Simulation summary

crystal  space group  case  theory  remark  magnetic moment per atom [Bohr magnetons per atom]
BiMn2Na3O6  C2/m, #12  pressure: 15 GPa  r2SCAN-L  -  0.00
IrPd3Na4O8  C2/m, #12  -  r2SCAN meta-GGA  -  0.06
Pb3Pa  Pm-3m, #221  -  r2SCAN meta-GGA  -  0.00
La4Ru  C2/m  -  r2SCAN meta-GGA  -  0.00
TiIrCoCu  F-43m  -  r2SCAN+rVV10  -  0.22
FeLiSi2O6 pyroxene  C2/c, #15  -  r2SCAN+U  -  0.00
RuNbAs  Pnma, #62  -  r2SCAN meta-GGA  -  0.00
Ga7B3  P21/m  -  r2SCAN meta-GGA  -  0.00
Sr2CoAuP2  P-6m2  -  MGGAC  doubtful  0.28
MnTi2F9  P-3m1, #164  -  HSE06 hybrid DFT  -  0.50
MnTe2O5  Pbcn  -  r2SCAN+U  -  0.00
Rb2B12H12  Fm-3, #202  -  r2SCAN meta-GGA  -  0.00
Tc2EuO8  P-3m1, #164  -  r2SCAN+rVV10  -  0.64
Li3CdIn  R3m  -  DFT (PBEsol)  -  0.00
V6Mn7Mg11O24  P-4m2, #115  -  r2SCAN+U  -  0.35
Sr2TlSbO6  R-3, #148  -  r2SCAN meta-GGA  -  0.00
Ag3NpSe4  C2/m  -  r2SCAN meta-GGA  -  0.35
AgZrTeO6  C2/c  -  r2SCAN meta-GGA  -  0.00
CaAg2LiBr6  P-1, #2  -  r2SCAN+rVV10  -  0.00
GaMn2NbC2  P6_3/mmc, #194  -  r2SCAN meta-GGA  -  0.00
CrMnP  P-62m  -  r2SCAN meta-GGA  -  0.03
Au4MnHf  C2/m, #12  +1.5% shear deformation between [010] and [100]  HISS  -  0.78
RbTeCl6  R-3m, #166  -  r2SCAN+rVV10  -  0.00
Rh2CrCa  P4/mmm, #123  pressure: 12 GPa  r2SCAN meta-GGA  -  0.62
MnFe6B2  Immm  -  r2SCAN meta-GGA  -  1.97
Ti3MgN4  Cmmm, #65  -  r2SCAN meta-GGA  -  0.00
CoPbBr4  Cmcm, #63  -  r2SCAN+U+rVV10  -  0.00
Ca4SbAsO  I4mm, #107  -  r2SCAN+rVV10  -  0.00
Pd3Rh2  R-3m, #166  -  r2SCAN meta-GGA  -  0.13
Ga3Pt5  Cmmm, #65  -  r2SCAN meta-GGA  -  0.00
Ca2Cu3  Cmce  -  r2SCAN meta-GGA  -  0.00
FeMnGe  Pmmn, #59  (001) in-plane biaxial strain of +2.4%  PBEsol+SOC  -  1.61